Zr3TiSe8 (space group No. 8) by PBEsol -> conventional cell volume 524.6 Å³, number of formula units Z 2
NiSnF6 (space group No. 148) by r2SCAN -> volume of the conventional unit cell (hexagonal axes) 308.9 Å³, number of atoms in the cell 24
MoRh (space group Cmmm) by r2SCAN+SOC -> unit-cell volume (4 atoms) 57.98 Å³, volume per atom 14.50 Å³
C2N2S3 (space group No. 62) by rVV10 (remark: doubtful: it relaxed to a cell whose proportions differ from the given one's by over 8%) -> cell volume 524.9 Å³, number of atoms in the cell 28
Rb2CoF4 (space group No. 139) by PBEsol -> volume of the conventional unit cell (Z = 2) 228.3 Å³
Ag2SnPbBr6 (space group No. 8) by AM05 -> volume of the conventional unit cell 727.2 Å³, number of formula units Z 2
B1 CaS by vdW-DF3-opt2 -> unit cell volume (Z = 4) 179.9 Å³
YPd2Ga3 (space group P6/mmm) by r2SCAN -> cell volume 103.6 Å³, number of atoms in the cell 6
γ-TiH (space group No. 131) by PBEsol -> unit cell volume 38.72 Å³, number of atoms in the cell 4
WSSe (space group No. 156) by r2SCAN+D3(BJ) -> cell volume 230.5 Å³, number of atoms in the cell 12
MgAl2Se4 (space group No. 121) by PET-OMAD-S (machine-learned potential) -> unit cell volume (Z = 2) 344.8 Å³
Rb2LuInI6 (space group No. 225) by r2SCAN -> volume of the unit cell 1960 Å³, number of atoms in the cell 40
TlSbTe2 (space group No. 123) by PBEsol -> conventional cell volume 114.7 Å³, number of atoms in the cell 4, volume per atom 28.68 Å³
spinel CdRh2O4 by MACE-MPA-0 (machine-learned potential) -> cell volume 708.0 Å³, number of atoms in the cell 56, volume per atom 12.64 Å³
InBi (space group No. 87) by PBEsol -> volume of the unit cell 469.8 Å³, number of formula units Z 8
Cu5GaO3S (space group No. 14) by r2SCAN+rVV10 -> conventional cell volume 522.0 Å³, number of formula units Z 4
Sr2NH (space group No. 160) by PBEsol -> unit cell volume (hexagonal axes, 12 atoms) 231.3 Å³
In2BiO2 (space group Fmmm) by PBEsol -> cell volume (Z = 4) 375.0 Å³
HfGePo (space group No. 129) by rev-vdW-DF2 -> cell volume V (Z = 2) 146.9 Å³, volume per atom 24.48 Å³
Be2Ta3 (space group No. 127) by PET-OMat-S (machine-learned potential) -> volume of the conventional unit cell (Z = 2) 141.6 Å³
Ni5Al (space group No. 123) by PBEsol -> unit-cell volume (Z = 1) 65.00 Å³
V3C (space group Pnma) by r2SCAN -> volume of the unit cell 174.8 Å³, number of formula units Z 4
Hf2BAs (space group No. 63) by PBEsol -> unit cell volume 251.9 Å³, number of atoms in the cell 16, volume per atom 15.74 Å³
Li7AlSi (space group P3m1) by PBE -> unit cell volume 142.3 Å³, number of formula units Z 1, volume per atom 15.81 Å³